DFT results

rhombohedral potassium copper platinum chloride (KCuPtCl6) [#146] / r2SCAN+rVV10 / density: 4.07 g/cm³ / energy above competing phases: 101 meV/atom / cohesive energy: 3.14 eV/atom
trigonal thallous oxide [#164] / r²SCAN / density: 9.81 g/cm³ / energy above competing phases: -92 meV/atom / cohesive energy: 3.00 eV/atom [expt.: Tl2O (R-3m): density 10.45 g/cm³, cohesive energy 2.69 eV per atom (heats of formation)]
cubic Pb4Te3S [#221] / r2SCAN+rVV10 / density: 7.96 g/cm³ / energy above competing phases: 63 meV/atom / cohesive energy: 3.35 eV/atom
orthorhombic LiSiB [#62], no spin / r²SCAN / density: 2.39 g/cm³ / cohesive energy: 4.24 eV/atom